[DFT-r2SCAN] NiZn₂ in Pnma, #62: cell volume = 147.1 Å³, number of formula units Z = 4